Calculated properties

When NbGe₇C₈ (space group #156) (on the lattice of NbSi7C8) is calculated with PBEsol+DMFT, the Sommerfeld coefficient γ is 6.22 mJ/(mol K²).
We ran r2SCAN meta-GGA on La6Mg2N (space group Fm-3m) and found that its E_hull is 46 meV/atom, its cohesion energy is 3.92 eV/atom, its N(EF) is 0.87 per eV per atom, its unenhanced Sommerfeld coefficient γ is 18.54 mJ/(mol K²) and its calculated density is 5.23 g/cm3.
We ran r2SCAN meta-GGA on ZrNiCu (space group Cmcm) and found that its E_hull is 0.0 meV/atom, its cohesion energy is 5.09 eV/atom, its N(EF) is 0.53 per eV per atom, its unenhanced Sommerfeld coefficient γ is 3.75 mJ/(mol K²) and its calculated density is 8.02 g/cm3.
We ran PBEsol+DMFT on a (111) slab of Al₃Ti (about 11 Å thick) and found that its Sommerfeld coefficient γ is 3.704 mJ/(mol K²).
When wurtzite InP (space group #186) is calculated with GGA-PBEsol, the entropy at 298.15 K is 64.96 J/(mol K). Experiment gives InP (F-43m) a standard entropy of 59.8 J/(mol K) (298 K).
We ran PBEsol+DMFT on Ni₂Te (space group #63) and found that its Sommerfeld coefficient γ is 10.461 mJ/(mol K²).
When WTa₉ (space group #11) is calculated with r2SCAN meta-GGA, the E_hull is 10 meV/atom, the cohesion energy is 7.98 eV/atom, the N(EF) is 1.10 per eV per atom, the unenhanced Sommerfeld coefficient γ is 25.8 mJ/(mol K²), the calculated density is 16.9 g/cm3 and the energy of formation including the spin-orbit interaction is -0.020 eV/atom.
We ran PET-OMat, harmonic, on a structure that the potential relaxed and DFT didn't on IrMoO5 (space group P-1) and found that its first phononic band gap edge ratio from a machine-learned interatomic potential (upper/lower, 1 when there is no gap) is 1.02, its ZPE (MLIP) is 72.8 meV/atom and its vibrational entropy at 298 K from a machine-learning potential is 125.3 J/(mol K).
When Zn₂MgSe₃ (space group #9) is calculated with r2SCAN, harmonic, the r2SCAN vibrational entropy at 298 K is 209.4 J/(mol K), the frequency of the top phonon branch at Γ at the r2SCAN level, ignoring LO-TO splitting is 298 1/cm, the largest imaginary phonon frequency (r2SCAN, given as negative, 0 if none) is 0 1/cm, the lowest zone-center optical phonon frequency from r2SCAN (imaginary modes shown as negative) is 56 1/cm, the average phonon frequency (r2SCAN) is 166 1/cm and the E_ZPE (r2SCAN) is 30.9 meV/atom.
We ran r2SCAN meta-GGA on Rb4Ag3F10 (space group I4/mmm) and found that its E_hull is 2 meV/atom, its cohesion energy is 3.36 eV/atom, its N(EF) is 0.24 per eV per atom, its unenhanced Sommerfeld coefficient γ is 9.7 mJ/(mol K²) and its calculated density is 4.80 g/cm3.
We ran r2SCAN meta-GGA on GaSr₂Ba₈ (space group #12) and found that its E_hull is 55 meV/atom, its cohesion energy is 2.12 eV/atom, its N(EF) is 0.85 per eV per atom, its unenhanced Sommerfeld coefficient γ is 22.0 mJ/(mol K²) and its calculated density is 3.50 g/cm3.
We ran r2SCAN meta-GGA on Rh₄RuCr (space group #12) and found that its E_hull is 58 meV/atom, its cohesion energy is 5.31 eV/atom, its N(EF) is 0.90 per eV per atom, its unenhanced Sommerfeld coefficient γ is 12.66 mJ/(mol K²) and its calculated density is 11.48 g/cm3.